Computed values

Formula & Space group & Case & Theory & Isotropic surface stress f (tensile positive) [N/m] \\
\hline
Pd2Si (palladium silicide) & Pnma, orthorhombic & (210) facet, Si termination above Pd & r2SCAN & 2.3 \\
SmPdSn & Pnma & (001) surface, ending in PdSn over Sm & r2SCAN & 1.4 \\
BaPdSn(010) surface & P2_1/c, monoclinic & BaSn termination above Pd & r2SCAN & 0.9 \\
Ho5Ge3C(10-11) surface & P6_3/mcm, hexagonal & half a plane of C termination above Ho & r2SCAN & 0.7 \\
UP2S7(111) surface & Fddd, orthorhombic & half a plane of S termination above half a plane of S and S & r²SCAN+rVV10 & 0.0 \\
PdTe5 & P2/m & (001) surface, ending in half a plane of Te over Te and Te & r²SCAN+rVV10 & 0.1 \\
K4ZnBi2(110) surface & C222_1, orthorhombic & half a plane of K termination above K & r²SCAN+rVV10 & 0.1 \\
Mo3S4(11-20) surface & R-3, rhombohedral & S termination above MoS & r2SCAN & 0.1 \\
LaCoO3 (lanthanum cobalt oxide) & Pnma, orthorhombic & (001) facet, 2 O termination above O & r2SCAN & 0.6 \\
Sr2FeO4 & I4/mmm & (110) surface, ending in half a plane of O over Sr2FeO2 & r2SCAN & 0.6 \\
Ba6Si2O(001) surface & P2_1/c, monoclinic & half a plane of O termination above 2 Ba & r2SCAN & 0.0 \\
Rh2Sn(100) surface & Pnma, orthorhombic & Rh termination above Rh & r2SCAN & 1.4 \\
Sc3CoC4 & Immm & (001) surface, ending in Sc over 2 C & r2SCAN & 2.0 \\
La3NbO7(101) surface & Cmcm, orthorhombic & half a plane of O termination above O and O & r2SCAN & 0.9 \\
β-palladium hydride(100) surface & - & PdH termination above PdH & r2SCAN & 3.0 \\
tetragonal BaNi2As2 & I4/mmm & (001) surface, ending in half a plane of Ba over As & r2SCAN & 0.7 \\